Crystal & Space group & Case & Theory & Surface ionization energy [eV] \\
\hline
Ge$_2$ON$_2$ & #36 & (110) facet, outermost layer GeN, subsurface O, from the bulk band edges & HSE06 & 7.91 \\